Computed values

DFT (r2SCAN) predicts that C6N9Nd in Cmcm has a mh* along c of 5.9 m0, an effective mass of holes in the a direction of 6.6 m0 and a hole effective mass along the b axis of 50 m0.